{"formula": "SrNi2Ir", "sg": "R-3m, no. 166", "xc": "DFT-r2SCAN", "magnetic moment per formula unit [μB]": 0.93}
{"formula": "manganese diboride (MnB2)", "sg": "P6/mmm, no. 191", "xc": "DFT-PBEsol", "remark": "not the ground state", "magnetic moment per formula unit [μB]": 1.75}
{"formula": "Cr2AlC", "sg": "R-3m", "xc": "DFT-HSE06", "remark": "other calculations of this phase find no net moment", "magnetic moment per formula unit [μB]": 4.43}
{"formula": "Li2Ni3PdGe2", "sg": "R3m, no. 160", "xc": "DFT-r2SCAN", "magnetic moment per formula unit [μB]": 0.00}
{"formula": "La2ScInO", "sg": "P4/mmm, no. 123", "xc": "DFT-r2SCAN", "magnetic moment per formula unit [μB]": 0.62}
{"formula": "rocksalt manganese monoxide", "xc": "r2SCAN+rVV10", "magnetic moment per formula unit [μB]": 0.00}
{"formula": "Ru2Co", "sg": "P63/mmc, no. 194", "xc": "DFT-r2SCAN", "remark": "another spin order may be lower", "magnetic moment per formula unit [μB]": 2.16}
{"formula": "La2Mn5B4", "sg": "Fmmm, no. 69", "xc": "DFT-PBEsol", "remark": "another spin order may be lower", "magnetic moment per formula unit [μB]": 8.63}
{"formula": "germanium(IV) selenide (GeSe2)", "sg": "Fdd2, no. 43", "xc": "r2SCAN+rVV10", "magnetic moment per formula unit [μB]": 0.00}
{"formula": "Pt2ZnGa", "sg": "Fm-3m, no. 225", "xc": "r2SCAN+rVV10", "magnetic moment per formula unit [μB]": 0.00}
{"formula": "pseudo-hollandite TlCr5Se8", "xc": "DFT-HSE06", "magnetic moment per formula unit [μB]": 15.00}
{"formula": "KEu2Br6", "sg": "P-31m, no. 162", "xc": "r2SCAN+rVV10", "magnetic moment per formula unit [μB]": 13.00}
{"formula": "cobalt dichloride (CoCl2)", "sg": "P-3m1, no. 164", "xc": "DFT (LDA)", "remark": "other calculations of this phase find no net moment", "magnetic moment per formula unit [μB]": 3.00}
{"formula": "Mn8Ge", "sg": "Fmmm, no. 69", "xc": "DFT-r2SCAN", "remark": "the magnetic order is undecided", "magnetic moment per formula unit [μB]": 0.00}
{"formula": "ReAlGe", "sg": "Cmcm", "xc": "DFT-r2SCAN", "magnetic moment per formula unit [μB]": 0.00}
{"formula": "Mg2Sn5Se12", "sg": "P2/m, no. 10", "xc": "r2SCAN+rVV10", "magnetic moment per formula unit [μB]": 0.00}